r2SCAN meta-GGA gives K3Ta3O6(BO3)2 (P-62m) (at 300 K) a cubic-to-harmonic force ratio in percent at classical thermal displacements of 14, a % of heat-carrying phonon scattering from 4ph processes of 22 and a coherence contribution to lattice thermal conductivity in percent of 29.

r²SCAN+U predicts that Mg6ZnCoO8 (P4/mmm) (at 600 K) has a cubic-to-harmonic force ratio in percent at classical thermal displacements of 20 and a % of heat-carrying phonon scattering from 4ph processes of 14.

r2SCAN meta-GGA predicts that stannite-type Cu2ZnSnS4 (at 300 K) has a cubic-to-harmonic force ratio in percent at classical thermal displacements of 21, a % of heat-carrying phonon scattering from 4ph processes of 19 and a coherence contribution to lattice thermal conductivity in percent of 2.

r2SCAN meta-GGA gives full-Heusler Fe2VAl (at 300 K) a cubic-to-harmonic force ratio in percent at classical thermal displacements of 9, a % of heat-carrying phonon scattering from 4ph processes of 6 and a coherence contribution to lattice thermal conductivity in percent of 0.00.

r2SCAN meta-GGA predicts that ordered Sc0.25Al0.75N (Cm) (at 300 K) has a cubic-to-harmonic force ratio in percent at classical thermal displacements of 13, a % of heat-carrying phonon scattering from 4ph processes of 2 and a coherence contribution to lattice thermal conductivity in percent of 0.00.

r2SCAN meta-GGA predicts that ZnMoO4 (P2/c) (at 300 K) has a cubic-to-harmonic force ratio in percent at classical thermal displacements of 15, a % of heat-carrying phonon scattering from 4ph processes of 11 and a coherence contribution to lattice thermal conductivity in percent of 12.

r2SCAN meta-GGA gives Ba3ZnTiWO9 (P63mc) (at 600 K) a cubic-to-harmonic force ratio in percent at classical thermal displacements of 22, a % of heat-carrying phonon scattering from 4ph processes of 15 and a coherence contribution to lattice thermal conductivity in percent of 44.

r2SCAN meta-GGA predicts that Ba3W2O9 (R-3c) (at 300 K) has a cubic-to-harmonic force ratio in percent at classical thermal displacements of 15, a % of heat-carrying phonon scattering from 4ph processes of 12 and a coherence contribution to lattice thermal conductivity in percent of 23.

r2SCAN meta-GGA predicts that Sr3B2S6 (C2/c) (at 300 K) has a cubic-to-harmonic force ratio in percent at classical thermal displacements of 17, a % of heat-carrying phonon scattering from 4ph processes of 8 and a coherence contribution to lattice thermal conductivity in percent of 15.

r2SCAN meta-GGA gives Ba2P2O7 (Pnma) (at 300 K) a cubic-to-harmonic force ratio in percent at classical thermal displacements of 14, a % of heat-carrying phonon scattering from 4ph processes of 13 and a coherence contribution to lattice thermal conductivity in percent of 17.

r²SCAN+rVV10 gives Sr3BiP (Pnma) (at 600 K) a cubic-to-harmonic force ratio in percent at classical thermal displacements of 28, a % of heat-carrying phonon scattering from 4ph processes of 21 and a coherence contribution to lattice thermal conductivity in percent of 32.

r2SCAN meta-GGA gives Ca4Al2Si2O11 (C2) (at 600 K) a cubic-to-harmonic force ratio in percent at classical thermal displacements of 19, a % of heat-carrying phonon scattering from 4ph processes of 22 and a coherence contribution to lattice thermal conductivity in percent of 51.

r2SCAN meta-GGA gives CaBe2N2 (I4/mcm) (at 600 K) a cubic-to-harmonic force ratio in percent at classical thermal displacements of 19, a % of heat-carrying phonon scattering from 4ph processes of 23 and a coherence contribution to lattice thermal conductivity in percent of 9.

r2SCAN meta-GGA predicts that Gd2W4O15 (P21/c) (at 300 K) has a cubic-to-harmonic force ratio in percent at classical thermal displacements of 14.

r2SCAN meta-GGA gives Ca2AgF6 (P-1) (at 300 K) a cubic-to-harmonic force ratio in percent at classical thermal displacements of 22, a % of heat-carrying phonon scattering from 4ph processes of 10 and a coherence contribution to lattice thermal conductivity in percent of 19.

r²SCAN+U gives Sr3Fe2(SeO3)6 (R-3c) (at 300 K) a cubic-to-harmonic force ratio in percent at classical thermal displacements of 16, a % of heat-carrying phonon scattering from 4ph processes of 7 and a coherence contribution to lattice thermal conductivity in percent of 15.